Computed values

1. MgBe2P2 (space group P-3m1), at 300 K: r²SCAN frequency below which phonons contribute 50% of κ_L 142 cm⁻¹, frequency below which phonons contribute 90% of κ_L 267 cm⁻¹
2. lanthanum molybdenum oxide (La7Mo7O30) (space group R-3, rhombohedral), at 600 K: r2SCAN+U frequency below which phonons contribute 50% of κ_L 41 cm⁻¹, frequency below which phonons contribute 90% of κ_L 217 cm⁻¹
3. CrLaO6Sb (space group Cc, monoclinic), at 300 K: r2SCAN+U frequency below which phonons contribute 50% of κ_L 59 cm⁻¹, frequency below which phonons contribute 90% of κ_L 186 cm⁻¹
4. C2InKO6 (space group R-3, rhombohedral), at 300 K: r²SCAN frequency below which phonons contribute 50% of κ_L 55 cm⁻¹, frequency below which phonons contribute 90% of κ_L 131 cm⁻¹
5. GeSe4Sn (space group P-42c, tetragonal), at 600 K: r2SCAN+rVV10 frequency below which phonons contribute 50% of κ_L 29 cm⁻¹, frequency below which phonons contribute 90% of κ_L 81 cm⁻¹
6. barium lanthanum scandium sulfide (Ba3LaScS6) (space group R-3c, rhombohedral), at 300 K: r2SCAN+rVV10 frequency below which phonons contribute 50% of κ_L 37 cm⁻¹, frequency below which phonons contribute 90% of κ_L 123 cm⁻¹
7. bismuth magnesium iridium oxide (BiMgIrO6) (space group P-31c, trigonal), at 600 K: r²SCAN frequency below which phonons contribute 50% of κ_L 72 cm⁻¹, frequency below which phonons contribute 90% of κ_L 180 cm⁻¹
8. Ga2O7SiSr2 (space group P21, monoclinic), at 300 K: r²SCAN frequency below which phonons contribute 50% of κ_L 44 cm⁻¹, frequency below which phonons contribute 90% of κ_L 144 cm⁻¹
9. ruthenium chromium germanide (Ru2CrGe) (space group Fm-3m, cubic), at 300 K: r²SCAN frequency below which phonons contribute 50% of κ_L 144 cm⁻¹, frequency below which phonons contribute 90% of κ_L 214 cm⁻¹
10. intermetallic LaNiBi (space group F-43m, cubic), at 300 K: r²SCAN frequency below which phonons contribute 50% of κ_L 65 cm⁻¹, frequency below which phonons contribute 90% of κ_L 91 cm⁻¹
11. tungsten iron silicide (WFeSi) (space group F-43m, cubic), at 300 K: r²SCAN frequency below which phonons contribute 50% of κ_L 81 cm⁻¹, frequency below which phonons contribute 90% of κ_L 172 cm⁻¹
12. intermetallic BaSrAgBi (space group F-43m, cubic), at 300 K: r2SCAN+rVV10 frequency below which phonons contribute 50% of κ_L 34 cm⁻¹, frequency below which phonons contribute 90% of κ_L 87 cm⁻¹
13. FeSe2 (space group Pa-3), at 600 K: r²SCAN frequency below which phonons contribute 50% of κ_L 113 cm⁻¹, frequency below which phonons contribute 90% of κ_L 206 cm⁻¹
14. barium manganese arsenide (space group I4/mmm, tetragonal), at 600 K: r²SCAN frequency below which phonons contribute 50% of κ_L 55 cm⁻¹, frequency below which phonons contribute 90% of κ_L 155 cm⁻¹
15. 2H-chromium diselenide, at 600 K: r2SCAN+rVV10 frequency below which phonons contribute 50% of κ_L 65 cm⁻¹, frequency below which phonons contribute 90% of κ_L 114 cm⁻¹
16. AgAsO4 (space group C2/c, monoclinic), at 600 K: r²SCAN frequency below which phonons contribute 50% of κ_L 52 cm⁻¹, frequency below which phonons contribute 90% of κ_L 195 cm⁻¹
17. lanthanum yttrium oxide (space group Ibca, orthorhombic), at 300 K: r²SCAN frequency below which phonons contribute 50% of κ_L 45 cm⁻¹, frequency below which phonons contribute 90% of κ_L 124 cm⁻¹
18. rubidium neodymium oxide (RbNdO2) (space group R-3m, rhombohedral), at 600 K: r²SCAN frequency below which phonons contribute 50% of κ_L 82 cm⁻¹, frequency below which phonons contribute 90% of κ_L 174 cm⁻¹
19. θ-Al2O3 (space group C2/m), at 600 K: r²SCAN frequency below which phonons contribute 50% of κ_L 157 cm⁻¹, frequency below which phonons contribute 90% of κ_L 417 cm⁻¹
20. rubidium cobalt sulfide (Rb2CoS2) (space group Ibam, orthorhombic), at 300 K: r2SCAN+rVV10 frequency below which phonons contribute 50% of κ_L 34 cm⁻¹, frequency below which phonons contribute 90% of κ_L 105 cm⁻¹
21. Ag2MgSnS4 (space group I-4), at 300 K: r²SCAN frequency below which phonons contribute 50% of κ_L 23 cm⁻¹, frequency below which phonons contribute 90% of κ_L 93 cm⁻¹
22. Ba2ZnSbN (space group P21/m), at 600 K: r2SCAN+rVV10 frequency below which phonons contribute 50% of κ_L 39 cm⁻¹, frequency below which phonons contribute 90% of κ_L 89 cm⁻¹
23. BaMn3(PO4)3 (space group Imma), at 600 K: r2SCAN+U frequency below which phonons contribute 50% of κ_L 55 cm⁻¹, frequency below which phonons contribute 90% of κ_L 325 cm⁻¹
24. nickel indium selenide (NiIn2Se4) (space group P1, triclinic), at 300 K: r2SCAN+rVV10 frequency below which phonons contribute 50% of κ_L 35 cm⁻¹, frequency below which phonons contribute 90% of κ_L 67 cm⁻¹